We ran r2SCAN on Ga4Ru5Zr (P4/mmm) and found that its magnetisation is 0.065 T and its spin polarisation at Fermi level is -24 %.

We ran r2SCAN on Rh5VZr6 (Immm) and found that its magnetisation is 0.13 T and its spin polarisation at Fermi level is -16 %.

We ran r2SCAN+U on CuNiSnO4 (Imma) and found that its magnetisation is 0.15 T.

We ran r2SCAN on Ir2FeMg (P4/mmm) and found that its magnetisation is 0.88 T and its spin polarisation at Fermi level is 59 %.

When CrMn4Co10Ge5 (R-3m) is calculated with r2SCAN, the magnetisation is 1.22 T and the spin polarisation at Fermi level is 82 %.

We ran r2SCAN+U on PuPdBa2O6 (R-3) and found that its magnetisation is 0.32 T.

When SrNb(BO3)2 (P-1) is calculated with r2SCAN, the magnetisation is 0.097 T.

We ran r2SCAN+U+rVV10 on VK6Br8 (Fm-3m) and found that its magnetisation is 0.065 T.

When ZnMg3Y4 (P4/mmm) is calculated with r2SCAN, the magnetisation is 0.025 T and the spin polarisation at Fermi level is 5 %.

We ran r2SCAN on AgPd2P2O8 (Fddd) and found that its magnetisation is 0.076 T and its spin polarisation at Fermi level is -100 %.

We ran r2SCAN on Tc7U4Ge6 (Im-3m) and found that its magnetisation is 0.11 T and its spin polarisation at Fermi level is 31 %.

We ran r2SCAN on Ag2CuP4O12 (C2/c) and found that its magnetisation is 0.048 T.

We ran r2SCAN on Ni8N (Fm-3m) and found that its magnetisation is 0.44 T and its spin polarisation at Fermi level is -52 %.

We ran r2SCAN+rVV10 on Ag2TaF8 (C2/m) and found that its magnetisation is 0.074 T and its spin polarisation at Fermi level is -100 %.

When Ga2La5 (C2/c) is calculated with r2SCAN, the magnetisation is 0.064 T and the spin polarisation at Fermi level is 22 %.

When spinel Cr2HgSe4 is calculated with r2SCAN, the magnetisation is 0.44 T. As measured, it has a saturation moment per atom of 0.806 μB (spinel).

We ran r2SCAN+U on BaMn3(PO4)3 (Imma) and found that its magnetisation is 0.67 T.

We ran r2SCAN+U on Mn2LaSrO6 (Imm2) and found that its magnetisation is 0.71 T and its spin polarisation at Fermi level is 100 %.

When Lu2Ca (Fd-3m) is calculated with r2SCAN, the magnetisation is 0.079 T and the spin polarisation at Fermi level is -21 %.

When MoVNbTa (Imm2) is calculated with r2SCAN, the magnetisation is 0.098 T and the spin polarisation at Fermi level is -13 %.

When CaMn6SiO12 (I41/acd) is calculated with r2SCAN+U, the magnetisation is 1.31 T.

We ran r2SCAN+U on WBaF6 (C2/m) and found that its magnetisation is 0.19 T.

When Rb3ScNp2S6 (C2/m) is calculated with r2SCAN+rVV10, the magnetisation is 0.29 T.

We ran r2SCAN+U on KCrC2O6 (R-3) and found that its magnetisation is 0.29 T.

We ran r2SCAN on Pd6NiCo (P4/mmm) and found that its magnetisation is 0.54 T and its spin polarisation at Fermi level is -69 %.

We ran r2SCAN on IrFe2Hf3 (P4/mmm) and found that its magnetisation is 0.13 T and its spin polarisation at Fermi level is 52 %.

When Co3Ti2Sc (P4/mmm) is calculated with r2SCAN, the magnetisation is 0.28 T and the spin polarisation at Fermi level is 72 %.

We ran r2SCAN on Ag2Ti3 (I4/mmm) and found that its magnetisation is 0.060 T and its spin polarisation at Fermi level is 31 %.

When Eu4OBr6 (P63mc) is calculated with r2SCAN+rVV10, the magnetisation is 1.07 T.

We ran r2SCAN on TlPu(SO4)2 (C2/m) and found that its magnetisation is 0.30 T.

We ran r2SCAN on Pd3Ni2Fe2 (C2/m) and found that its magnetisation is 1.13 T and its spin polarisation at Fermi level is -65 %.

We ran r2SCAN on Cu2SbF8 (C2/m) and found that its magnetisation is 0.081 T and its spin polarisation at Fermi level is -100 %.